compound & space group & system & theory & result \\
\hline
TiP-type ZrAs & P6_3/mmc & +5.4% shear deformation between [11-20] and [0001] & r2SCAN meta-GGA & mean distance to the nearest neighbour 2.653 Å; shortest distance from Zr to its first shell of neighbours 2.626 Å; longest distance from Zr to its first shell of neighbours 2.877 Å \\
ScZrS & P4/nmm & neutral Sc-on-Zr antisite, 24-atom cell & DFT-LDA & density of states within about 0.4 eV of the Fermi level 0.812 states/eV per atom \\